First-principles data

When Ba2TeO5 [#5] is calculated with r²SCAN, the max. polar LO freq. is 753 cm-1.
When Ba4YBi3O12 [Im-3m] is calculated with r²SCAN, the density of states at the Fermi energy is 0.19 per eV per atom.
We ran r²SCAN on Zr2PdAl3 [#166] and found that its average net Bader charge per Zr atom is 1.13 e, its average net Bader charge per Pd atom is -2.64 e and its average net Bader charge per Al atom is 0.13 e.
When Ca2AsCl [#15] is calculated with r2SCAN+rVV10, the splitting of the top two valence bands is 0.16 eV.